Q: What does DFT (r2SCAN) give for Li2MgGeS2Se2 (C2)?
A: The unit cell volume is 356.0 Å³ and the number of formula units Z is 2.